Computed values

At the r2SCAN meta-GGA level, SrGaSn (P-6m2) shows an ω<sub>log</sub> (r2SCAN) of 7.9 meV, a London magnetic penetration depth of the defect-free crystal from r2SCAN of 79 nm, a coherence length ξ of the defect-free superconductor calculated with the r2SCAN functional of 1520 nm and a λ⟨ω²⟩ (r2SCAN) of 55 meV².